Computed values

rocksalt zirconium nitride
functional: linear response in PBEsol
electron-phonon coupling constant: 0.68
experimental value: electron–phonon coupling constant 0.67